First-principles data

Calculations on Sn4STe3 in No. 166 with r2SCAN yield a lowest optical phonon at the zone centre (negative if imaginary) of -68.62 cm⁻¹. With r2SCAN, we obtain for a neutral Te vacancy in Pd3Te2 in Cmcm (site 4a at 0 0 0, Te-rich) a unrelaxed formation energy of 1.79 eV and a change of net moment of 0.0 μB. Calculations on (NO2)TaF6 in No. 65 with r²SCAN+rVV10 yield a net magnetic moment of 0.00 μB/atom. In experiments on unstrained CoPt (phase not stated), the band gap is 0 eV (metallic, no gap). With HSE06, we obtain for L10 CoPt in No. 123 (-1% strain applied along the [001] axis) a calculated band gap of 0.00 eV.